First-principles data

- Ge2HI (P3m1): r2SCAN+rVV10 average in-plane electron effective mass 0.04 m_e
- GaGeSe (R3̄m, #166): r2SCAN+rVV10 average in-plane electron effective mass 0.13 m_e